Calculated properties

According to r2SCAN+U, a disordered solid solution of Ni2.167Co0.833V2O8 (Cmce) has a mean magnitude of ms(Co) inside atomic spheres of 2.58 Bohr magnetons, a mean magnitude of ms(Ni) inside atomic spheres of 1.68 Bohr magnetons and a mean magnitude of ms(V) inside atomic spheres of 0.05 Bohr magnetons.